r2SCAN+rVV10 gives the (001) surface of AcMgSb2 (Pbcm) a surface energy of 0.8 J/m².
HSE06 predicts that Ir₂BaP₂ (P3₂21) has a computed band gap of 0.5 eV.
r2SCAN gives CsMn(CN)3 (Fm-3m) (at 600 K) a frequency below which heat is carried (50%) of 115 cm-1.
PBEsol gives the (110) surface plane of BiAlPt₂Zr₂ (I4̄2d) (6.7 Å film) a computed band gap of 0.0 eV.
r2SCAN predicts that Ga₂Co₃Ta (P3̄m1) has a reflectance (450 nm) of 48 %, a reflectance (550 nm) of 48 %, a reflectance (633 nm) of 50 % and a reflectance (650 nm) of 50 %.
HSE06 predicts that the (101̄1) surface plane of Fe₃V₂Ge₂ (R3m) (terminated by a half layer of Ge, with V beneath, from the bulk band edges) has a surface ionization energy of 4.6 eV.
HSE06+D3(BJ) predicts that ZrGeS₃Se (Cmc2₁) has a computed band gap of 1.1 eV.
r2SCAN gives the (112̄0) surface plane of VMnRbBr₆ (P312) (10.0 Å film) a surface electron affinity of 5.9 eV.
r2SCAN gives Ni₆Ge₂H (Fm3̄m) a computed band gap of 0.0 eV.
r2SCAN+U predicts that FeSbO₂F₂ (C2/c) has a nearest neighbours (Fe–O) of 1.95 Å, a nearest neighbours (Fe–F) of 1.98 Å and a nearest neighbours (Sb–O) of 2.00 Å.
r2SCAN predicts that Al₅Pd₃Sr (Cmcm) has a plasma frequency of 4.36 eV, a rms Fermi velocity of 6.16 ×10⁵ m/s, a resistivity times mean free path of 17.5 ×10⁻¹⁶ Ω m², a lowest plasma frequency of 2.72 eV, a highest plasma frequency of 5.55 eV and a resistivity times mean free path along best axis of 11.8 ×10⁻¹⁶ Ω m².
r2SCAN+U gives ZrMnO₄ (P2/c) a mean spins with what they induce (Mn) of 3 μB.